DFT-r2SCAN gives TiVMo₂ (No. 123) a quadrupole coupling size (V) of 0.466 MHz, a highest NQR line (V) of 0.100 MHz, a field gradient Vzz (Mo) of 0.41 ×10²¹ V/m², a field gradient's asymmetry (Mo) of 0.00, a quadrupole coupling size (Mo) of 0.217 MHz and a highest NQR line (Mo) of 0.065 MHz.